HSE06 gives cubic MnIrCoGe (F-43m, No. 216) (at 12 GPa) a lowest optical phonon frequency at Γ (imaginary shown as negative) of 197.6 cm⁻¹.
HSE06 gives the Rh 3d5/2 core level of tetragonal SrRhGe3 (I4mm, No. 107) a XPS binding energy referenced to EF of 305.15 eV.